{"formula": "InKRbSb", "sg": "P-6m2, no. 187", "xc": "SevenNet-l3i5 (machine-learned potential)", "unit-cell volume (Z = 2) [Å³]": 322.4}
{"formula": "Na3Tl3Ga2N6", "sg": "P-6", "xc": "r2SCAN", "volume of the unit cell [Å³]": 218.8, "number of formula units Z": 1}
{"formula": "SnSr₃Te₄", "sg": "Cm, no. 8", "xc": "r2SCAN+rVV10", "volume of the conventional unit cell (Z = 6) [Å³]": 1737}
{"formula": "SnCa₇Ge₈F₄₈", "sg": "R3, no. 146", "xc": "r2SCAN", "cell volume V (hexagonal axes) [Å³]": 2751, "number of formula units Z": 3}
{"formula": "K2Li3YO4", "sg": "P-1", "xc": "r2SCAN+rVV10", "cell volume V [Å³]": 261.6, "number of atoms in the cell": 20, "volume per atom [Å³]": 13.08}
{"formula": "SiGe₅N₈", "sg": "I-4, no. 82", "xc": "PET-MAD-S 1.6 (machine-learned potential)", "cell volume V [Å³]": 306.0, "number of formula units Z": 2, "volume per atom [Å³]": 10.93}
{"formula": "B1 VC", "xc": "PET-MAD-S 1.6 (machine-learned potential)", "unit cell volume (8 atoms) [Å³]": 71.19}
{"formula": "H₆SeSBr₂", "sg": "R3m, no. 160", "xc": "rev-vdW-DF2", "remark": "doubtful: it relaxed to a cell whose proportions differ from the given one's by over 8%", "unit cell volume (hexagonal axes) [Å³]": 471.4, "number of formula units Z": 3}
{"formula": "SnIn₄Ca₅", "sg": "P4/mmm, no. 123", "xc": "r2SCAN", "unit cell volume (10 atoms) [Å³]": 283.0, "volume per atom [Å³]": 28.30}
{"formula": "Cs3TlBi2", "sg": "Ibam", "xc": "r2SCAN+rVV10", "cell volume V [Å³]": 1177, "number of formula units Z": 4}
{"formula": "Cd3AlB8", "sg": "P6/mmm", "xc": "r2SCAN", "unit cell volume (12 atoms) [Å³]": 126.8, "volume per atom [Å³]": 10.57}
{"formula": "Zn₄MgS₅", "sg": "R3m, no. 160", "xc": "PBEsol+D4", "conventional cell volume (hexagonal axes) [Å³]": 584.7, "number of formula units Z": 3}
{"formula": "V₂CaCs₂O₇", "sg": "I4/mmm, no. 139", "xc": "PBE+U", "volume of the unit cell (Z = 2) [Å³]": 371.5}
{"formula": "AlInN₂", "sg": "I-42d, no. 122", "xc": "PBE", "volume of the conventional unit cell [Å³]": 208.5, "number of formula units Z": 4, "volume per atom [Å³]": 13.03}
{"formula": "Lu2Te3", "sg": "R-3m", "xc": "HSE06+D3", "unit cell volume (hexagonal axes, Z = 3) [Å³]": 464.7, "volume per atom [Å³]": 30.98}
{"formula": "Ni₂Fe₃TiP₆O₂₄", "sg": "R3, no. 146", "xc": "r2SCAN+U", "unit cell volume (hexagonal axes) [Å³]": 1287, "number of atoms in the cell": 108}
{"formula": "Os₄ThCeB₄", "sg": "F222, no. 22", "xc": "r2SCAN", "cell volume (Z = 4) [Å³]": 602.8}
{"formula": "Sn₄AuCs₅", "sg": "I-4, no. 82", "xc": "r2SCAN", "unit cell volume [Å³]": 988.8, "number of atoms in the cell": 20}
{"formula": "Li₂CsF₃", "sg": "I4/mmm, no. 139", "xc": "r2SCAN-L", "conventional cell volume [Å³]": 159.8, "number of atoms in the cell": 12}
{"formula": "Al₅GaInP₇", "sg": "R3m, no. 160", "xc": "PBEsol+D3(BJ)", "unit cell volume (hexagonal axes, 42 atoms) [Å³]": 863.5}
{"formula": "orthorhombic perovskite ZnGeO₃", "xc": "r2SCAN", "cell volume V (20 atoms) [Å³]": 185.2, "volume per atom [Å³]": 9.261}
{"formula": "ZrICl₂", "sg": "Amm2, no. 38", "xc": "r2SCAN+rVV10", "unit cell volume [Å³]": 504.8, "number of formula units Z": 4, "volume per atom [Å³]": 31.55}
{"formula": "MoZrTi₂Se₈", "sg": "C2/m, no. 12", "xc": "rVV10", "unit cell volume [Å³]": 553.9, "number of atoms in the cell": 24}
{"formula": "Pd", "sg": "Fm-3m, no. 225", "xc": "PBE", "unit cell volume (4 atoms) [Å³]": 61.18, "volume per atom [Å³]": 15.30}